Computed values

Compound, Space group, Case, measured, Functional, Remark, Result
YZn₂GaAl, "Imm2, orthorhombic", -, -, MACE-MPA-0 (machine-learned potential), -, Hill-averaged shear modulus G_H 47.31 GPa; E_VRH 118.6 GPa; Poisson's ratio (Voigt–Reuss–Hill average) 0.254; polycrystalline longitudinal elastic wave velocity v_l 5.025 km/s; S-wave velocity of the polycrystalline material 2.887 km/s; Debye temperature from elastic constants 360.9 K
SnSbSe3, R3m, temperature: 300, -, "self-consistent phonons (a learned potential corrected by r2SCAN+rVV10, on DFT's structure as the potential relaxed it when warm)", -, "dynamical stabilization temperature (SCPH, r2SCAN-corrected potential) 0.0 K; anharmonicity measure σ^A at room temperature without zero-point motion (SCPH, r2SCAN-corrected potential) 0.32"
Ti3S, Cmcm, "(110) surface, 9.4 Å film", -, WC, -, DOS within ~0.2 eV of E_F 0.851 states/eV per atom
C₁₂H₉NO₄S₂, "P1̄, triclinic", -, -, r2SCAN+rVV10, -, E_above_hull 294 meV per atom; energy of cohesion 5.05 eV per atom; density 1.70 g cm⁻³
AlP, P42/mnm, -, AlP (F-43m): bulk modulus = 95 GPa, r²SCAN, -, calculated a_V (lowest direct gap) 2.31 eV; incompressibility K 82.0 GPa
Cs₂AgLuBr₆, "Fm3̄m, cubic", -, -, r2SCAN+rVV10, -, E_above_hull 0.0 meV per atom; energy of cohesion 3.62 eV per atom; density 5.04 g cm⁻³
Tl₂USe₂S₂, "Immm, orthorhombic", -, -, r2SCAN+rVV10, -, number of electrons in occupied 4p states per Se atom 4.3; occupied Se 4p band center relative to the valence band maximum -1.82 eV; number of electrons in occupied 3p states per S atom 4.2; occupied S 3p band center relative to the valence band maximum -2.71 eV
P63/mmc TaS2(0001) on Fm-3m CrN(100), -, -, -, r2SCAN+rVV10, this method failed a lab check: work of separation, work of separation 1.49 J/m^2
(0 1 2̄) SbAs₇O₂₀ surface, "P1, triclinic", -, -, r2SCAN+rVV10, may be polar, surface energy σ 1.37 J/m^2
BaSr₂FeO₅, "Immm, orthorhombic", spins alternating (001) planes, -, WC, -, calculated energy gap 0.00 eV
InCrO₃, "R3̄, rhombohedral", -, -, r2SCAN+U, -, mean-field ordering temperature 22 K; Curie–Weiss temperature 22 K; total magnon bandwidth W_mag 7.7 meV
In₀.₇₅Al₀.₂₅As₀.₁₂₅P₀.₈₇₅/AlAs on GaAs(001), -, -, -, HSE06 + spin-orbit coupling, -, CBO (AlAs relative to In₀.₇₅Al₀.₂₅As₀.₁₂₅P₀.₈₇₅) 0.009 eV; VBO (In₀.₇₅Al₀.₂₅As₀.₁₂₅P₀.₈₇₅ relative to AlAs) 0.125 eV; calculated bandgap of In₀.₇₅Al₀.₂₅As₀.₁₂₅P₀.₈₇₅ 1.837 eV; calculated bandgap of AlAs 1.971 eV
body-centered cubic Ta (100)/tetragonal NbP (001) interface, -, -, -, r2SCAN+rVV10, -, shortest interfacial contact distance 2.66 Å
Zr₃GaN, "Cmcm, orthorhombic", -, -, GGA-PBEsol, -, average volume per atom 16.7 A^3/atom
SrCa₂MoO₆, "P2₁/c, monoclinic", -, -, HSE, -, calculated energy gap 3.69 eV
Cs₂NaTiF₆, "C2/m, monoclinic", -, -, r2SCAN+U, -, rate of change of the band gap with pressure 20.5 meV/GPa; calculated band gap volume deformation potential -0.77 eV; calculated a_V (lowest direct gap) -0.77 eV; logarithmic volume derivative of the magnetic moment 0.01; incompressibility K 37.7 GPa
Rb2AgCuF6, Fm-3m, -, -, r²SCAN, -, electron effective mass m* 1.20 mₑ
ZrPt₃, "P6₃/mmc, hexagonal", -, -, r²SCAN, -, reflectance at a wavelength of 450 nm 56 %; reflectance at a wavelength of 550 nm 57 %; reflectance at a wavelength of 633 nm 58 %; reflectance at a wavelength of 650 nm 57 %
LaFe₂GeSi, "I4mm, tetragonal", -, -, r²SCAN, -, "number of electrons in occupied 4s states per Ge atom 1.4; germanium 4s band centre (filled states only, Fermi level at zero) -8.90 eV; number of electrons in occupied 4p states per Ge atom 3.2; germanium 4p band centre (filled states only, Fermi level at zero) -2.88 eV; number of electrons in occupied 3p states per Si atom 3.1; silicon 3p band centre (filled states only, Fermi level at zero) -2.99 eV"
FeNi₂Cu, "I4/mmm, tetragonal", -, -, r²SCAN, "metallic, and in good metals electrons carry most of the heat", bulk/shear modulus ratio 2.36; longitudinal sound velocity 5.88 km/s; shear sound velocity 3.06 km/s; average sound velocity 3.42 km/s; Debye characteristic temperature 457 K; minimum lattice thermal conductivity κ_min 1.3 W m-1 K-1
MgGe2O5, P-1, "O vacancy, site 2i at 0.12 0.95 0.25", -, DD-RSH-CAM, further charges may be stable, charge-state transition level (2+/0) referenced to the VBM 4.47 eV; charge-state transition level (2+/0) under the CBM 1.94 eV; charge-state transition level (0/2−) referenced to the VBM 5.91 eV; charge-state transition level (0/2−) under the CBM 0.50 eV
BaCu(SeO₃)₂, "Pmn2₁, orthorhombic", -, -, r²SCAN, -, elastic stiffness constant C44 25.6 GPa; elastic stiffness constant C55 25.0 GPa; elastic stiffness constant C66 23.5 GPa
Tl₂ScPuSe₄, "P2/m, monoclinic", -, -, r2SCAN+rVV10, -, net magnetization 0.00 μB per atom
Ti₅Rh₄Ga, "P4/mmm, tetragonal", -, -, r²SCAN, -, absorptive part ε_2 of the interband dielectric function averaged from 800 to 2500 nm 36
amorphous Al₀.₇₈B₀.₁₃Si₀.₀₉O₁.₃₂₄N₀.₁₄₇, -, -, -, r2SCAN with HSE06's shift, a learned potential made the glass, calculated Tauc optical gap 5.705 eV; refractive index n at λ = 633 nm 1.686
Hg₆S₂SeTe₃, "P3m1, trigonal", -, -, HSE, -, calculated energy gap 0.00 eV
TiCuSiAs, P4/nmm, -, -, r²SCAN, -, Ti 3d partial density of states at the Fermi level per eV per Ti atom 0.54; Cu 3d partial density of states at the Fermi level per eV per Cu atom 0.052; Si 3p partial density of states at the Fermi level per eV per Si atom 0.13; As 4s partial density of states at the Fermi level per eV per As atom 0.003; As 4p partial density of states at the Fermi level per eV per As atom 0.13
SrV₄O₉, "P4/n, tetragonal", -, -, r2SCAN+U, -, hole effective mass in the ab plane 10 mₑ
(0 0 1) MnFeAl₂ surface, "Pmmm, orthorhombic", "outermost layer Al, subsurface Fe and, on the other side, outermost layer Mn, subsurface Al", -, r²SCAN, -, average surface energy 1.96 J/m^2; mean tensile surface stress averaged over in-plane directions 2.0 N/m
Hf3Zr3MnSb2, P-62m, -, -, r²SCAN, -, Mn spin moment magnitude (with SOC) 2.78 Bohr magnetons
C₁₃H₉BF₂N₂S, "Cc, monoclinic", -, -, r2SCAN+rVV10, -, elastic stiffness constant C46 2.0 GPa
Rb₂LiPO₄, "Cmc2₁, orthorhombic", at 300 K, -, r²SCAN, -, phononic part of the thermal conductivity for heat flow along the crystallographic a axis 1.8 W m-1 K-1; b-axis lattice thermal conductivity 0.90 W m-1 K-1; lattice part of the thermal conductivity along c 1.1 W m-1 K-1